Calculated properties

Within r2SCAN+rVV10, Cs2MoSe4 (space group #62) is found to have a phonon free energy F_ph(50 K) of 20 meV per atom, a phonon free energy F_ph(100 K) of 11 meV per atom, a phonon free energy F_ph(200 K) of -21 meV per atom, a phonon free energy F_ph(298 K) of -65 meV per atom, a phonon free energy F_ph(600 K) of -242 meV per atom and a phonon free energy F_ph(1000 K) of -536 meV per atom.
Tb2FeC4 (space group #72) was studied in r2SCAN meta-GGA, where its phonon free energy F_ph(50 K) equals 78 meV per atom, its phonon free energy F_ph(100 K) equals 76 meV per atom, its phonon free energy F_ph(200 K) equals 67 meV per atom, its phonon free energy F_ph(298 K) equals 50 meV per atom, its phonon free energy F_ph(600 K) equals -35 meV per atom and its phonon free energy F_ph(1000 K) equals -202 meV per atom.
Within r2SCAN meta-GGA, EuCu2Ge2 (space group #139) is found to have a phonon free energy F_ph(50 K) of 25 meV per atom, a phonon free energy F_ph(100 K) of 21 meV per atom, a phonon free energy F_ph(200 K) of -2 meV per atom, a phonon free energy F_ph(298 K) of -35 meV per atom, a phonon free energy F_ph(600 K) of -182 meV per atom and a phonon free energy F_ph(1000 K) of -436 meV per atom.
K2AsH (space group #63) was studied in r2SCAN+rVV10, where its phonon free energy F_ph(50 K) equals 56 meV per atom, its phonon free energy F_ph(100 K) equals 50 meV per atom, its phonon free energy F_ph(200 K) equals 27 meV per atom, its phonon free energy F_ph(298 K) equals -6 meV per atom, its phonon free energy F_ph(600 K) equals -146 meV per atom and its phonon free energy F_ph(1000 K) equals -388 meV per atom.
Cs2P2Se6 (space group #71) was studied in r2SCAN+rVV10, where its phonon free energy F_ph(50 K) equals 28 meV per atom, its phonon free energy F_ph(100 K) equals 20 meV per atom, its phonon free energy F_ph(200 K) equals -8 meV per atom, its phonon free energy F_ph(298 K) equals -46 meV per atom, its phonon free energy F_ph(600 K) equals -207 meV per atom and its phonon free energy F_ph(1000 K) equals -478 meV per atom.
Within r2SCAN meta-GGA, Ca4SiP4 (space group P42/nmc) is found to have a phonon free energy F_ph(50 K) of 41 meV per atom, a phonon free energy F_ph(100 K) of 38 meV per atom, a phonon free energy F_ph(200 K) of 24 meV per atom, a phonon free energy F_ph(298 K) of 1 meV per atom, a phonon free energy F_ph(600 K) of -114 meV per atom and a phonon free energy F_ph(1000 K) of -324 meV per atom.
rock-salt indium phosphide was studied in r2SCAN meta-GGA, where its phonon free energy F_ph(50 K) equals 26 meV per atom, its phonon free energy F_ph(100 K) equals 21 meV per atom, its phonon free energy F_ph(200 K) equals -1 meV per atom, its phonon free energy F_ph(298 K) equals -35 meV per atom, its phonon free energy F_ph(600 K) equals -181 meV per atom and its phonon free energy F_ph(1000 K) equals -435 meV per atom.
Within r2SCAN meta-GGA, SnGeMoO6 (space group #102) is found to have a phonon free energy F_ph(50 K) of 73 meV per atom, a phonon free energy F_ph(100 K) of 72 meV per atom, a phonon free energy F_ph(200 K) of 66 meV per atom, a phonon free energy F_ph(298 K) of 52 meV per atom, a phonon free energy F_ph(600 K) of -23 meV per atom and a phonon free energy F_ph(1000 K) of -179 meV per atom.